Simulation summary

crystal	symmetry	theory	result
samarium scandium oxide	Pnma, no. 62	HSE06+D3	unit-cell volume 246.2 Å³; number of formula units Z 4
TiCu2Al	Fm-3m	PBEsol	unit-cell volume (Z = 4) 211.4 Å³
Pb₄STe₃	Pm, no. 6	optB88-vdW	unit-cell volume 279.8 Å³; number of atoms in the cell 8
AgTe₃	Im3̄m, no. 229	r2SCAN+rVV10	unit-cell volume (8 atoms) 225.0 Å³; volume per atom 28.13 Å³
Au₂InKI₄	I222, no. 23	PET-MAD-S 1.6 (machine-learned potential)	unit-cell volume (Z = 2) 616.4 Å³; volume per atom 38.53 Å³
Al₂Ga₂N₃As	P3m1, no. 156	PBEsol+D3	unit-cell volume 105.6 Å³; number of atoms in the cell 8
β-beryllia	-	r2SCAN	unit-cell volume (8 atoms) 56.88 Å³; volume per atom 7.110 Å³
CoIr3	Pmm2	r2SCAN	unit-cell volume 54.40 Å³; number of atoms in the cell 4; volume per atom 13.60 Å³